[HSE06] ZrAgZnIn (space group P4mm, tetragonal): lowest zone-center optical phonon frequency (negative if imaginary) = 83.03 1/cm
[rVV10] AsF3 (space group Cmcm, orthorhombic) (remark: doubtful: it relaxed to a cell whose proportions differ from the given one's by over 8%; without LO-TO splitting): top zone-centre optical mode = 586 1/cm
[r2SCAN] LiPdInF6 (space group P42nm, tetragonal): nearest-neighbour bond length d(Li–F) = 2.05 Å, nearest-neighbour bond length d(In–F) = 2.08 Å, nearest-neighbour bond length d(Pd–F) = 2.15 Å
[r2SCAN] SrCu2GeSe4 (space group Ama2, orthorhombic): ε_elec from r2SCAN = 8.22
[r2SCAN] ScRuGa (space group P-62m, hexagonal): nearest-neighbour bond length d(Ru–Ga) = 2.52 Å, nearest-neighbour bond length d(Sc–Ga) = 2.72 Å
[r2SCAN+rVV10] C18H17NO4 (space group P21): nearest-neighbour bond length d(C–H) = 1.08 Å, nearest-neighbour bond length d(C–O) = 1.21 Å, distance between nearest carbon atoms = 1.35 Å, nearest-neighbour bond length d(C–N) = 1.39 Å
[r2SCAN+U+rVV10] K2MnI2Br4 (space group C2/m, monoclinic): ΔH_f = -1.17 eV per atom
[r2SCAN+rVV10] C7H6ClNO (space group P21/c, monoclinic): average Bader charge of C = 0.10 e, average Bader charge of H = 0.17 e, average Bader charge of O = -0.77 e, average Bader charge of N = -0.67 e, average Bader charge of Cl = -0.26 e
[r2SCAN+rVV10 shifted to the HSE06 gap] YbBiBr6 (space group R3, rhombohedral): refractive index n (λ → ∞) = 2.08, optical dielectric constant = 4.31, 589 nm refractive index = 2.45, long-wavelength Δn = 0.021, birefringence at a wavelength of 589 nm = 0.134, direct absorption onset at α = 1 μm⁻¹ = 2.23 eV
[r2SCAN] Ni9IrGe2 (space group P4/mmm, tetragonal): real part of the dielectric function at 633 nm = -13, Im(ε) at 633 nm = 25
[r2SCAN+rVV10] Cr2IrTe6 (space group C2/m, monoclinic): largest spin magnetic moment in an atom-centered sphere = 3.06 μ_B
[a learned potential, harmonic, on a structure that the potential relaxed and DFT didn't] Sr3Y2Si3 (space group Pc): lowest zone-center optical phonon frequency (MLIP, imaginary shown as negative) = 21 1/cm, highest Γ-point phonon frequency without LO-TO splitting (machine-learning potential) = 340 1/cm, MLIP-predicted frequency of the softest cell-doubling mode (negative for an unstable mode) = 10 1/cm, wavenumber of the largest imaginary mode from a machine-learned force field (written as negative, 0 if absent) = 0 1/cm, maximum phonon frequency (machine-learning potential) = 342 1/cm, ⟨ω_ph⟩ (ML potential) = 152 1/cm